Simulation summary

At the PBEsol level, WTiSi2 in Pmn21, orthorhombic shows a unit cell volume of 114.0 Å³ and a number of atoms in the cell of 8.
According to PBEsol, Al5BN6 in R3, rhombohedral has a conventional cell volume (hexagonal axes) of 345.8 Å³ and a number of formula units Z of 3.
At the BEEF-vdW level, NiThSi2 in Cmcm, orthorhombic shows a unit cell volume (Z = 4) of 279.5 Å³.
At the MACE-MPA-0 (machine-learned potential) level, Cu2MgGeS2Se2 in C2 shows a unit cell volume of 344.1 Å³, a number of formula units Z of 2 and a volume per atom of 21.50 Å³.
According to N12, Fr3Cu3Sb2 in R-3m has a cell volume (hexagonal axes, 24 atoms) of 855.9 Å³.
According to PBE, TbCo3As in P4/nmm has a cell volume V (10 atoms) of 152.0 Å³.
According to HSE06, Al2Ag3La in Cmmm, orthorhombic has a cell volume (Z = 2) of 244.3 Å³.
According to r2SCAN, GaCaAs in Cmcm, orthorhombic has a volume of the unit cell of 282.2 Å³ and a number of formula units Z of 4.
According to rVV10, In4Sb2S3 in P-3m1, trigonal has a unit cell volume (9 atoms) of 235.8 Å³.
At the r2SCAN level, Sr2Fe5O10 in P1 shows a conventional cell volume of 388.6 Å³ and a number of formula units Z of 2.
At the PBE level, Al7Pt3MoW in P312, trigonal shows a cell volume (Z = 1) of 183.5 Å³.
At the r2SCAN level, cubic Mg3B7O13Br shows a cell volume (Z = 8) of 1761 Å³.